Computed values

KIn(SO4)2 (R-3) was studied in HSE, where its calculated E_g^dir equals 6.41 eV.
RbAgFeF6 (Pmmm) was studied in r2SCAN+U, where its D_calc equals 4.17 g/cc, its formation energy with respect to competing phases equals 39 meV/atom and its DOS(E_F) equals 0.12 per eV per atom.
Ba2SrI5Br (Pm) was studied in r2SCAN+rVV10, where its D_calc equals 5.09 g/cc, its formation energy with respect to competing phases equals 17 meV/atom and its cohesive energy per atom equals 3.80 eV atom⁻¹.
NaNCO (R3m) (biaxially strained by +1% in the (11-20) plane) was studied in r²SCAN, where its lattice parameter a equals 3.580 Å, its c-axis lattice parameter equals 15.22 Å, its D_calc equals 1.935 g/cc, its mean nearest-neighbour distance equals 1.506 Å, its minimum distance from Na to its nearest neighbors equals 2.428 Å and its longest Na bond length in the first coordination shell equals 2.478 Å. When unstrained NaNCO (F5_1 type, R3m) is measured, the density is 1.937 g/cm³. When unstrained NaNCO (R3m) is measured, a = 3.576, c = 15.1 Å.
CaCu₂S₂ (I4/mmm) was studied in PBE0, where its calculated smallest direct gap equals 2.905 eV.
ScNi₄As₂ (P4₂/mnm) was studied in r²SCAN, where its mean atomic volume equals 13.2 Å³ per atom.
Within AM05, w-aluminium nitride (biaxially strained by -1.5% in the (0001) plane) is found to have a hole conductivity effective mass (directional harmonic mean) of 0.760 m_0, an E_strain of 6.821 meV/atom and an average in-plane normal stress (+ tensile, − compressive) of -7.166 GPa.
Within r²SCAN, Ba₂NiCoO₆ (Pmma) (remark: the magnetic order is undecided) is found to have a maximum local magnetic moment of 0.77 μB, a magnetisation μ_0M of 0.09 T, an absolute DOS spin polarization at E_F of 100 % and an energy of the lowest non-ferromagnetic order relative to the ferromagnetic state of 3 meV per magnetic atom.
Na₂HgO₂ (Fddd) was studied in r²SCAN, where its calculated band gap E_g equals 2.55 eV.
UB₂O₆ (uranyl metaborate) (Cm) was studied in r2SCAN+rVV10, where its D_calc equals 5.09 g/cc, its formation energy with respect to competing phases equals 6 meV/atom and its cohesive energy per atom equals 6.85 eV atom⁻¹. When UB2O6 (C2/c) is measured, the density is 5.1 g/cm³ (calculated from X-ray cell, X-ray diffraction).
Within DFT-LDA, a nanosheet of ScSbSeTe₂ (R3m) (1 ML) is found to have a cleaving energy of 0.48 J/m².
Within HSE, CoTe (cobalt monotelluride) (P6₃/mmc) is found to have a calculated band gap E_g of 0.00 eV.